Simulation summary

## Rh3In2P in P4132
PBEsol results
volume: 15.5 Å3/atom

## CsHfO2F in P4/mmm, (102) surface
r²SCAN+rVV10 results
γ_surf: 0.90 J m-2